r²SCAN+rVV10 gives SnSe (Cmcm) a layer ionisation energy of 5.19 eV, a layer electron affinity of 3.34 eV, a layer thickness between outermost nuclei of 2.19 Å, a layer spacing in the crystal of 5.74 Å and a shortest contact between layers of 3.84 Å. r²SCAN+rVV10 gives PaSBr3 (C2/m) a layer ionisation energy of 7.26 eV, a layer electron affinity of 5.26 eV, a layer thickness between outermost nuclei of 4.99 Å, a layer spacing in the crystal of 6.28 Å and a shortest contact between layers of 3.54 Å. r²SCAN+rVV10 gives Ca3Cu2Sn2P4 (P-3m1) a layer ionisation energy of 3.74 eV, a layer electron affinity of 3.60 eV, a layer thickness between outermost nuclei of 14.27 Å, a layer strain when freed of -0.2 %, a layer spacing in the crystal of 17.30 Å and a shortest contact between layers of 3.82 Å.